First-principles data

CaPdPb in P-62m by DFT-r2SCAN → energy above hull 6 meV/atom, cohesive energy 3.69 eV/atom, states at Fermi level 0.48 per eV per atom, unenhanced Sommerfeld coefficient 3.39 mJ/(mol K²), density 8.43 g/cm³, formation energy with spin-orbit coupling -0.694 eV/atom
Y3Cu7Al2 in R-3m, rhombohedral by DFT-r2SCAN → energy above hull 66 meV/atom, cohesive energy 4.18 eV/atom, states at Fermi level 0.61 per eV per atom, unenhanced Sommerfeld coefficient 17.3 mJ/(mol K²), density 6.55 g/cm³
LaY2Sb in Cmcm by r2SCAN+rVV10 → energy above hull 42 meV/atom, cohesive energy 4.67 eV/atom, states at Fermi level 0.67 per eV per atom, unenhanced Sommerfeld coefficient 6.32 mJ/(mol K²), density 5.75 g/cm³, formation energy with spin-orbit coupling -0.741 eV/atom
Ca3Pt3Cu in Cmcm, orthorhombic by DFT-r2SCAN → energy above hull 17 meV/atom, cohesive energy 4.74 eV/atom, states at Fermi level 0.38 per eV per atom, unenhanced Sommerfeld coefficient 6.23 mJ/(mol K²), density 8.56 g/cm³, formation energy with spin-orbit coupling -0.819 eV/atom
La2PtAg in P2_1/m, monoclinic by DFT-r2SCAN → energy above hull 17 meV/atom, cohesive energy 4.88 eV/atom, states at Fermi level 0.88 per eV per atom, unenhanced Sommerfeld coefficient 8.28 mJ/(mol K²), density 8.96 g/cm³, formation energy with spin-orbit coupling -0.764 eV/atom
TiZrZn2 in P4/mmm by PBEsol+DMFT → electronic heat capacity coefficient γ 1.624 mJ/(mol K²)
VPt3Zn2 in P4/mmm, tetragonal by DFT-r2SCAN → energy above hull 8 meV/atom, cohesive energy 4.75 eV/atom, states at Fermi level 0.35 per eV per atom, unenhanced Sommerfeld coefficient 4.98 mJ/(mol K²), density 14.87 g/cm³, formation energy with spin-orbit coupling -0.615 eV/atom
beta-Cr2N by PBEsol+DMFT → electronic heat capacity coefficient γ 12.201 mJ/(mol K²)